Computed values

When Ag2HgGeTe4 (I-4) is calculated with PBEsol, the volume is 31.3 Å³/atom.
When Hf5ZnSb3 (P63/mcm) is calculated with PBEsol + spin-orbit coupling, the highest phonon energy is 27 meV.
When SrCoGe2 (11-20) (R-3m) (d_slab = 8.0 Å) is calculated with PBEsol, the work function is 3.59 eV.
When the (112) surface of CePd2Al2 (P4/nmm) is calculated with r2SCAN, the work function is 3.73 eV.
When Rb3NaCd2F9 (P-3m1) is calculated with r2SCAN, the mean field temperature is 224 K, the Curie Weiss temperature is 220 K and the magnon bandwidth is 1620 meV.
We ran r2SCAN on AgCrHfS4 (Cm) and found that its highest phonon frequency is 360 cm-1, its highest longitudinal phonon frequency at gamma is 359 cm-1, its mean phonon frequency is 201 cm-1, its Debye temperature of the mean phonon frequency is 385 K, its widest phonon gap is 0 cm-1 and its zero point energy is 37.4 meV/atom.
We ran r2SCAN, with independent particles on NbTe5 (Cmcm) and found that its film's extinction coefficient k at 365 nm is 2.38 and its film's refractive index n at 365 nm is 2.58.
When Hf6PtAl2 (P-62m) is calculated with r2SCAN, the volume is 20.1 Å³/atom.